{"formula": "orthorhombic LaO₃Sc", "sg": "Pnma", "xc": "r²SCAN+rVV10", "volume of the conventional unit cell [Å³]": 264.2, "number of atoms in the cell": 20, "volume per atom [Å³]": 13.21}
{"formula": "cubic ordered Mg₀.₅Cd₀.₅Ni₂O₄", "sg": "F4̄3m", "xc": "CHGNet 0.3.0 (machine-learned potential)", "conventional cell volume (56 atoms) [Å³]": 619.5}
{"formula": "cubic Cl₆Rb₂ScTl", "sg": "Fm3̄m", "xc": "PET-OMat-S (machine-learned potential)", "volume of the unit cell (Z = 4) [Å³]": 1377, "volume per atom [Å³]": 34.43}
{"formula": "monoclinic MgO₂S₄V₂", "sg": "Cm", "xc": "PBEsol", "unit cell volume [Å³]": 334.7, "number of formula units Z": 2, "volume per atom [Å³]": 18.59}